Calculated properties

Ga2AuCuSc2 (Pmc2_1) was studied in GGA-PBEsol, where its volume of the conventional unit cell equals 203.2 Å³ and its number of atoms in the cell equals 12.
Within PET-OMAD-S (machine-learned potential), In2TeS (Pmn21) is found to have a volume of the conventional unit cell of 219.7 Å³ and a number of atoms in the cell of 8.
ZnPd3Sr2Ge4 (P-4m2) was studied in PET-OMat-S (machine-learned potential), where its volume of the conventional unit cell (Z = 1) equals 204.5 Å³.
Ge2Se3 (P2_1/c) was studied in r²SCAN, where its volume of the conventional unit cell equals 544.6 Å³, its number of formula units Z equals 4 and its volume per atom equals 27.23 Å³.
Within GGA-PBEsol, NaCl-type SnAs is found to have a volume of the conventional unit cell of 186.7 Å³, a number of formula units Z of 4 and a volume per atom of 23.34 Å³.
Within SevenNet-0 (machine-learned potential), ordered Ta0.25Nb0.75 (P4/nmm) is found to have a volume of the conventional unit cell (8 atoms) of 146.3 Å³ and a volume per atom of 18.29 Å³.
Within r²SCAN, Sr2Pb (Pnma) is found to have a volume of the conventional unit cell (12 atoms) of 469.4 Å³.
Ca2CdPBi (Cmc2_1) was studied in GGA-PBEsol, where its volume of the conventional unit cell (Z = 4) equals 523.1 Å³ and its volume per atom equals 26.15 Å³.
Within DFT-LDA, CdTbCsSe3 (Cmcm) is found to have a volume of the conventional unit cell of 699.4 Å³ and a number of atoms in the cell of 24.
CdAu2GeS3Se (Cm) was studied in PET-OMat-S (machine-learned potential), where its volume of the conventional unit cell (16 atoms) equals 399.1 Å³.
PdSi2P3 (Imm2) was studied in r²SCAN, where its volume of the conventional unit cell (Z = 2) equals 220.0 Å³.
Within Stillinger-Weber (force field), Zn2STe (P-4m2) is found to have a volume of the conventional unit cell of 96.89 Å³ and a number of atoms in the cell of 4.